Computed values

- LiCu2AsS4 (space group I-42m): r2SCAN hole effective mass mh* in the (001) plane 0.86 m0, hole effective mass along the c axis 0.95 m0
- chromium(II) chloride (space group P2_1/c): r2SCAN+U hole mass 25° off [101] 2.8 m0, hole eff. mass (b direction) 5.7 m0, hole mass 18° off [10−1] 43 m0
- NiTcI6 (space group P-31m): r2SCAN+U+rVV10 hole effective mass mh* in the (001) plane 1.3 m0, hole effective mass along the c axis 1.3 m0
- KAuPuSe3 (space group Cmcm): r2SCAN+rVV10 hole effective mass along the c axis 0.78 m0, hole eff. mass (a direction) 3.5 m0